Calculated properties

At the r²SCAN+rVV10 level, Fd-3m Ge(110) on P63/mmc LiO(10-10) shows a separation work of 0.27 J m⁻², a shortest nearest-neighbor distance across the interface of 2.00 angstrom and an interface dipole Δ of 1.77 eV.
According to r2SCAN, Sr2Cu3InSn4 [P-4m2] has a cell volume per atom of 23.6 Å3/atom.
According to HSE06, on the structure from r²SCAN+U, double perovskite Sr2CoTeO6 has an optical dielectric constant ε∞ calculated with HSE06 of 3.78.
According to r²SCAN+rVV10, the Ca9Bi3N2 (0001) surface [#164] (Bi termination above 3 Ca) has a direction-averaged surface stress (tensile positive) of 0.7 N/m.
According to MPB, on r²SCAN with the gap of HSE06, yttrium indate [#73] has a minimum center-to-center spacing of two waveguides at a wavelength of 450 nm of 847 nm.
At the r2SCAN level, TiSnO4 [#141] shows a computed bandgap energy of 2.84 eV.
At the MACE-MPA-0 (machine-learned potential) level, Hf3BN [#160] shows a VRH shear modulus G of 63.43 GPa, an aggregate Young's modulus Y (VRH) of 164.8 GPa, an elastic stiffness c11 of 240.5 GPa, an elastic stiffness c12 of 79.16 GPa, an elastic stiffness c13 of 84.68 GPa and an elastic stiffness c33 of 254.8 GPa.
At the r2SCAN level, PdAu9Ta12N10 [#6] shows an enthalpy of formation of -0.84 eV/atom.
According to PBEsol, Na7NbO6 [R3] has an enthalpy of formation of -1.73 eV/atom.
According to PBEsol, YHfIr2 [#123] has a lowest optical-branch frequency at the BZ center (negative for an imaginary mode) of 86.04 1/cm.
At the HSE06 level, Hg3BeS2Se2 [#35] shows a computed bandgap energy of 0.99 eV.
According to r²SCAN+rVV10, C2H20CdN6O12S2 [#2] has an average Cd Bader charge of 1.47 e, an average C Bader charge of 1.84 e, an average O Bader charge of -1.37 e, an average N Bader charge of -1.32 e, an average H Bader charge of 0.55 e and an average S Bader charge of 4.07 e.
At the r2SCAN level, the Hf8C5 (0001) surface [#166] shows an E_surf of 2.45 J m⁻².
According to r²SCAN+U, Ba2BiFeO6 [#225] has an O-site Vzz of 12.4 ×10²¹ V/m², a ηQ(O) of 0.00, a magnitude of e²qQ/h at the O site of 7.70 MHz and a maximum oxygen nuclear quadrupole resonance (NQR) frequency of 2.31 MHz.
According to HSE06, IrNi5 [#12] (remark: doubtful: it includes the strain energy of another functional's geometry) has an enthalpy of formation of -0.04 eV/atom.
At the r2SCAN level, the RbCuO (110) surface [#139] (2 Rb termination above CuO2, from the bulk band edges) shows a surface ionization potential of 2.45 eV.
According to GW (G0W0 from r²SCAN), Sr5CaO6 [#12] has a computed smallest direct band-gap energy Eg,dir of 5.80 eV, a Z factor at the valence band edge of 0.76, a QP weight at the CBM of 0.85, a bandgap calculated with spin–orbit coupling (SOC) of 5.68 eV and a computed minimum direct band gap with spin-orbit coupling of 5.77 eV.
According to r2SCAN, KH3F4 [R-3c] has an ab-plane effective electron mass of 0.59 m_e and an effective electron mass in the c direction of 0.61 m_e.
According to r2SCAN, BaSn2F6 [#15] has a Ba-site Vzz of 7.99 ×10²¹ V/m², a ηQ(Ba) of 0.76, a magnitude of e²qQ/h at the Ba site of 45.6 MHz, a maximum barium nuclear quadrupole resonance (NQR) frequency of 24.9 MHz, a Sn-site Vzz of -25.4 ×10²¹ V/m² and a ηQ(Sn) of 0.08.
According to r²SCAN+rVV10 with HSE06 band edges, Fm-3m HgF2(110) on F-43m ZnS(110) has a valence band offset ΔEv (positive if lower in ZnS) of -2.21 eV and a conduction band offset ΔEc (positive if lower in ZnS) of -3.13 eV.
According to r2SCAN, the PbAs2O6 (0001) surface [#162] has a surface ionization potential of 5.63 eV.
At the r²SCAN shifted to the HSE06 gap level, DyCuOSe [P4/nmm] shows a refractive index in the long-wavelength limit of 2.58, an electronic part of the relative permittivity (εel) of 6.68, a refractive index n (λ = 589 nm) of 2.76, a zero-frequency electronic birefringence Δn(0) of 0.083, a birefringence Δn at 589 nm of 0.137 and a direct absorption edge (α = 1 μm⁻¹) of 2.45 eV.
According to r²SCAN+U, Cu3MgFe2O8 [#166] has a magnetic moment on the copper atom of -0.85 Bohr magnetons and a magnetic moment on the iron atom of 3.71 Bohr magnetons.
At the r2SCAN level, cubic ruthenium diselenide shows a √⟨u²⟩ per Cartesian component for Ru at 0 K of 0.030 angstrom and a √⟨u²⟩ per Cartesian component for Se at 0 K of 0.034 angstrom.